PBEsol run on Li2SiSe3 [Cc] finished: cell volume = 539.5 Å³, number of formula units Z = 4
r2SCAN run on Ca4YbO10B3 [Cm, #8] finished: volume of the unit cell (Z = 2) = 440.3 Å³, volume per atom = 12.23 Å³
PBEsol run on InSmO3 [R-3, #148] finished: unit-cell volume (hexagonal axes, Z = 6) = 423.3 Å³, volume per atom = 14.11 Å³
r²SCAN+rVV10 run on Sn2SbSe [P4/mmm] finished: volume of the conventional unit cell = 110.1 Å³, number of atoms in the cell = 4
PBE+D3(BJ) run on TaMoS2Te2 [P-6m2] finished: volume of the unit cell (Z = 1) = 126.0 Å³, volume per atom = 21.00 Å³
PBEsol run on Al2GaSb2As [P3m1, #156] finished: conventional cell volume = 162.9 Å³, number of atoms in the cell = 6
r²SCAN+U run on Cu6BaO4 [Pnna, #52] finished: cell volume (Z = 4) = 667.0 Å³
PET-OMAD-S (machine-learned potential) run on CuScSe2 [C2/m, #12] finished: cell volume V = 319.3 Å³, number of formula units Z = 4